Calculated properties

| Formula | Space group | Case | Method | Remark | Result |
|---|---|---|---|---|---|
| MgCu6Zn6 | Immm, #71 | - | r²SCAN | - | width of the photon-energy range with hyperbolic dispersion 0.00 eV; ⟨ε_2^inter⟩ (800–2500 nm) 42 |
| C13H10N4Te5 | C2 | - | optB86b-vdW | - | calculated direct gap E_g,dir 1.278 eV |
| α-HIO3(001) surface | - | O termination above O, from the bulk band edges | r2SCAN+rVV10 | - | valence band maximum below the vacuum level 9.07 eV |
| DyNbO4 | I41/a | N on O's site | r2SCAN with HSE06 band edges | further charges may be stable; 4f levels left out | ε(+3/+2) − E_v 1.65 eV; E_c − ε(+3/+2) 3.81 eV; ε(+2/+1) − E_v 1.79 eV; E_c − ε(+2/+1) 3.67 eV; ε(+1/0) − E_v 1.87 eV; E_c − ε(+1/0) 3.59 eV |
| ScGa2Al2N5 | R3m, #160 | biaxially strained by +1% in the (0001) plane, cell otherwise fixed | HSE06 | - | minimum optical phonon frequency ω_min at the Γ point (imaginary modes negative) 71.42 cm-1 |
| LiBa2TcN4 | P21/m, #11 | - | r2SCAN shifted to the HSE06 gap | - | calculated absorption onset relative to the band gap 0.27 eV; lowest photon energy with direct absorption coefficient α_dir ≥ 10 μm⁻¹ 3.28 eV; optical absorption coefficient for vertical transitions at a wavelength of 589 nm 0.00 per μm; photovoltaic efficiency limit of a 0.5 μm film from direct optical transitions 7.9 % |
| K3EuSi2O7 | P63/mmc, #194 | - | r²SCAN | - | first-neighbor distance r(Si–O) 1.62 Å; first-neighbor distance r(Eu–O) 2.30 Å; first-neighbor distance r(K–O) 2.83 Å |
| BeCdHgSe3 | P3m1 | -0.5% biaxial strain in the (0001) plane | HSE06 | - | strain perpendicular to the (0001) plane 0.340 % |
| K2Li2PtO4 | C2/m, #12 | +0.5% axial strain in the [001] direction | HSE06 | - | minimum optical phonon frequency ω_min at the Γ point (imaginary modes negative) 85.60 cm-1 |
| Zn2SnGeAs4 | I-4 | at 600 K | r²SCAN | - | wavenumber below which vibrational modes carry 50% of the heat current 42 cm-1; wavenumber below which vibrational modes carry 90% of the heat current 103 cm-1 |
| Sr4AgZn | P4/mmm, #123 | - | r²SCAN | - | Sr 4d projected DOS at the Fermi level (states/eV per Sr atom) 1.00; Ag 4d projected DOS at the Fermi level (states/eV per Ag atom) 0.035; Zn 3d projected DOS at the Fermi level (states/eV per Zn atom) 0.007 |
| Ca3Sc2O6 | I4/mmm | at 6 GPa | r²SCAN | - | minimum optical phonon frequency ω_min at the Γ point (imaginary modes negative) -100.6 cm-1; one-third of the trace of the high-frequency dielectric tensor 3.815; zero-frequency electronic refractive index (directional average) 1.953; Δn (n_e − n_o) -0.001 |
| Sc2TaRh5B2 | P4/mbm, #127 | - | r²SCAN | - | ⟨ε_2^inter⟩ (800–2500 nm) 26 |
| CaCuGe3 | P2/m | - | r²SCAN | - | first-neighbor distance r(Cu–Ge) 2.36 Å; nearest-neighbour spacing d(Ge–Ge) 2.46 Å; first-neighbor distance r(Ca–Ge) 3.07 Å |
| Rb3KCaCl6 | R-3c, #167 | - | r2SCAN+rVV10 | - | hole eff. mass (ab plane) 17 m_e; hole mass parallel to the c-axis 20 m_e |
| Na6Si3OS8 | P21/c, #14 | at the r²SCAN equilibrium geometry | HSE06 with spin-orbit coupling | - | calculated smallest valence-to-conduction band separation at the same k-point 4.68 eV |